DFT results

Calculations on O vacancy in Ba3Sr4O7 (Immm) (site 4j at 0.5 0 0.07) with DD-RSH-CAM (remark: further charges may be stable) yield an E(2+/+) - E_VBM of 3.23 eV, an E_CBM - E(2+/+) of 2.09 eV, an E(+/0) - E_VBM of 4.73 eV and a donor ionization energy (+/0) of 0.59 eV.

Calculations on an oxygen interstitial (O_i) in Sr6ZrO8 (Fm-3m) with r²SCAN with HSE06 band edges yield an E(+/0) - E_VBM of 0.76 eV, a donor ionization energy (+/0) of 4.54 eV, an acceptor ionization energy (0/-) of 2.96 eV, an E_CBM - E(0/-) of 2.34 eV, an E(-/2-) - E_VBM of 3.50 eV and an E_CBM - E(-/2-) of 1.79 eV.

With r²SCAN with HSE06 band edges, we obtain for interstitial H in BaZnO2 (P3121) an E(+/-) - E_VBM of 2.75 eV and an E_CBM - E(+/-) of 1.19 eV.

Calculations on an antimony-for-selenium substitution (SbSe) in Sr2Ge2Se5 (P2_1/c) (on the 4e position, fractional coordinates 0.1, 0.09, 0.94) with r²SCAN+rVV10 with HSE06 band edges yield an E(+/0) - E_VBM of 1.15 eV, a donor ionization energy (+/0) of 1.00 eV, an acceptor ionization energy (0/-) of 1.20 eV and an E_CBM - E(0/-) of 0.95 eV.

Calculations on N vacancy in GaAl7N8 (Cm) (site 4b at 0.15 0.25 0.17) with HSE06 (remark: further charges may be stable) yield an E(3+/+) - E_VBM of 0.75 eV, an E_CBM - E(3+/+) of 4.48 eV, an E(+/0) - E_VBM of 4.01 eV, a donor ionization energy (+/0) of 1.22 eV, an acceptor ionization energy (0/-) of 4.45 eV and an E_CBM - E(0/-) of 0.77 eV.

Calculations on an oxygen monovacancy (VO) in pyrophyllite dehydroxylate (Al2Si4O11) (crystallographic site 1a located at 0, 0, 0) with r²SCAN+rVV10 with HSE06 band edges yield an E(2+/+) - E_VBM of 1.80 eV, an E_CBM - E(2+/+) of 4.32 eV, an E(+/0) - E_VBM of 2.23 eV, a donor ionization energy (+/0) of 3.89 eV, an acceptor ionization energy (0/-) of 6.09 eV and an E_CBM - E(0/-) of 0.02 eV.

Calculations on a nickel-for-zirconium substitution (NiZr) in baddeleyite (ZrO2) with r²SCAN with HSE06 band edges yield an E(2+/0) - E_VBM of 0.90 eV, an E_CBM - E(2+/0) of 4.31 eV, an acceptor ionization energy (0/-) of 1.52 eV, an E_CBM - E(0/-) of 3.68 eV, an E(-/2-) - E_VBM of 1.88 eV and an E_CBM - E(-/2-) of 3.33 eV.

Calculations on a sulfur monovacancy (VS) in Ag2BeSnS4 (I-4) with DD-RSH-CAM yield an E(2+/0) - E_VBM of 0.69 eV and an E_CBM - E(2+/0) of 1.83 eV.

With r²SCAN+rVV10 with HSE06 band edges, we obtain for a barium-for-potassium substitution (BaK) in KNaTe (Pnma) (remark: further charges may be stable) an E(+/0) - E_VBM of 2.84 eV and a donor ionization energy (+/0) of 0.06 eV.

With HSE06, we obtain for a thulium-for-lithium substitution (TmLi) in Li4SeO5 (C2/c) (8f lattice site located at 0.11, 0.17, 0.44) (remark: further charges may be stable; 4f levels left out) an E(2+/0) - E_VBM of 2.61 eV and an E_CBM - E(2+/0) of 2.20 eV.

With r²SCAN+rVV10 with HSE06 band edges, we obtain for P on Te's site in AgIn3P2Te2 (P-4m2) an acceptor ionization energy (0/-) of 0.63 eV and an E_CBM - E(0/-) of 0.09 eV.

With r²SCAN+rVV10 with HSE06 band edges, we obtain for interstitial lithium (Li_i) in rock-salt BaS an E(+/0) - E_VBM of 3.08 eV and a donor ionization energy (+/0) of 0.04 eV.

Calculations on a gallium-for-germanium substitution (GaGe) in Al2GeO4F2 (Pnma) with HSE06 (remark: further charges may be stable) yield an acceptor ionization energy (0/-) of 1.32 eV and an E_CBM - E(0/-) of 5.14 eV.

Calculations on a nickel-for-zinc substitution (NiZn) in zinc-blende ZnSe (F-43m) with r²SCAN with HSE06 band edges (remark: further charges may be stable) yield an E(+/0) - E_VBM of 0.26 eV, a donor ionization energy (+/0) of 2.15 eV, an acceptor ionization energy (0/-) of 1.82 eV and an E_CBM - E(0/-) of 0.59 eV. Measurements on ZnSe (F-43m) find a defect level above the valence band of 0.16 eV (for Ni, single donor (0/+)), a defect level above the valence band of 1.85 eV (for Ni, acceptor (-/0), substitutional on cation site) and a defect level above the valence band of 1.85 eV (for Ni, single acceptor (0/-)).

Calculations on a sulfur monovacancy (VS) in NaErS2 (R-3m) with HSE06 (remark: further charges may be stable; 4f levels left out) yield an E(2+/+) - E_VBM of 2.00 eV, an E_CBM - E(2+/+) of 1.25 eV, an E(+/0) - E_VBM of 2.78 eV and a donor ionization energy (+/0) of 0.48 eV.

With HSE06, we obtain for substitutional sulfur (SP) in black P an E(+/0) - E_VBM of 0.04 eV and an acceptor ionization energy (0/-) of 0.39 eV.

With HSE06, we obtain for a carbon-for-oxygen substitution (CO) in Y2Mo4O15 (P2_1/c) (on the 4e position, fractional coordinates 0.26, 0.64, 0.38) (remark: further charges may be stable) an E(4+/3+) - E_VBM of 2.13 eV, an E_CBM - E(4+/3+) of 2.67 eV, an E(3+/2+) - E_VBM of 2.40 eV, an E_CBM - E(3+/2+) of 2.40 eV, an E(2+/+) - E_VBM of 3.00 eV and an E_CBM - E(2+/+) of 1.80 eV.

Calculations on an oxygen monovacancy (VO) in LaZnPO (P4/nmm) with DD-RSH-CAM (remark: further charges may be stable) yield an E(2+/+) - E_VBM of 0.92 eV and an E_CBM - E(2+/+) of 0.82 eV.

Calculations on a magnesium-for-dysprosium substitution (MgDy) in DyPSe3S (P-1) with DD-RSH-CAM (remark: 4f levels left out) yield an acceptor ionization energy (0/-) of 0.92 eV and an E_CBM - E(0/-) of 1.63 eV.

Calculations on a silicon interstitial (Si_i) in SrSiN2 (P2_1/c) with DD-RSH-CAM (remark: further charges may be stable) yield an E(4+/2+) - E_VBM of 1.13 eV, an E_CBM - E(4+/2+) of 3.71 eV, an E(2+/+) - E_VBM of 2.63 eV, an E_CBM - E(2+/+) of 2.21 eV, an E(+/0) - E_VBM of 3.06 eV and a donor ionization energy (+/0) of 1.78 eV.

With DD-RSH-CAM, we obtain for a magnesium-for-yttrium substitution (MgY) in YAl7N8 (Cm) (remark: further charges may be stable) an acceptor ionization energy (0/-) of 1.28 eV and an E_CBM - E(0/-) of 3.94 eV.

Calculations on a selenium monovacancy (VSe) in β-NaFeO2-type LiInSe2 (crystallographic site 4a located at 0.08, 0.63, 0.38) with r²SCAN+rVV10 with HSE06 band edges yield an E(2+/0) - E_VBM of 0.91 eV, an E_CBM - E(2+/0) of 1.75 eV, an acceptor ionization energy (0/-) of 2.47 eV, an E_CBM - E(0/-) of 0.19 eV, an E(-/2-) - E_VBM of 2.65 eV and an E_CBM - E(-/2-) of 0.01 eV.

Calculations on Zr on Sc's site in delafossite CuScO2 (R-3m) with r²SCAN with HSE06 band edges (remark: further charges may be stable) yield an E(+/-) - E_VBM of 2.70 eV and an E_CBM - E(+/-) of 0.90 eV.

With DD-RSH-CAM, we obtain for antisite selenium on the mercury sublattice (SeHg) in HgCd2Se3 (Cc) (remark: further charges may be stable) an E(2+/+) - E_VBM of 0.32 eV, an E_CBM - E(2+/+) of 0.96 eV, an E(+/0) - E_VBM of 0.55 eV and a donor ionization energy (+/0) of 0.73 eV.

Calculations on the carbon–vacancy complex (CO–VO) in m-HfO2 with r2SCAN yield an E(4+/0) - E_VBM of 1.69 eV, an acceptor ionization energy (0/-) of 3.73 eV and an E(-/2-) - E_VBM of 4.08 eV.

With r2SCAN, we obtain for interstitial lithium (Li_i) in melt-quenched amorphous Hf18.18Si18.18N18.18O45.45 (at.%) (mean across sites) (remark: the same calculation in HSE06 failed its lab check in oxides; a learned potential made the glass) an E(+/0) - E_VBM of 2.90 eV.

Calculations on Li on Zn's site in Zn2Sn2AsP3 (C2) with r²SCAN with HSE06 band edges yield an acceptor ionization energy (0/-) of 0.02 eV and an E_CBM - E(0/-) of 1.37 eV.

With DD-RSH-CAM, we obtain for a silicon-for-gallium substitution (SiGa) in ordered Ga1.5Al0.5O3 (P-1) (Wyckoff position 2i (0.11, 0.18, 0.7)) an E(+/0) - E_VBM of 6.25 eV and a donor ionization energy (+/0) of 0.04 eV.

With r²SCAN+rVV10 with HSE06 band edges, we obtain for an antimony-for-tin substitution (SbSn) in Ag2SnTeS2 (Imm2) an E(+/0) - E_VBM of 0.42 eV, a donor ionization energy (+/0) of 0.51 eV, an acceptor ionization energy (0/-) of 0.86 eV and an E_CBM - E(0/-) of 0.07 eV.

With r²SCAN with HSE06 band edges, we obtain for antisite calcium on the germanium sublattice (CaGe) in CaGe4O9 (C2) (Wyckoff position 4c at (0.22, 0.29, 0.32)) (remark: further charges may be stable) an E(2+/+) - E_VBM of 1.13 eV, an E_CBM - E(2+/+) of 4.04 eV, an E(+/-) - E_VBM of 1.74 eV, an E_CBM - E(+/-) of 3.43 eV, an E(-/2-) - E_VBM of 2.08 eV and an E_CBM - E(-/2-) of 3.08 eV.

Calculations on Hf on In's site next to a vacancy of Ga in InGaZnO4 (P2/m) (an ordered alloy) with PBE0 (remark: Hf_In–v_Ga(+2) can rearrange into a lower defect; the host may rearrange around Hf_In–v_Ga(+2); the host may rearrange around Hf_In–v_Ga(+1); Hf_In–v_Ga can rearrange into a lower defect) yield an E(2+/+) - E_VBM of 1.00 eV.

Calculations on Mg on Cu's site in CuAlCl4 (P-42c) with HSE06 yield an E(+/-) - E_VBM of 3.21 eV and an E_CBM - E(+/-) of 1.28 eV.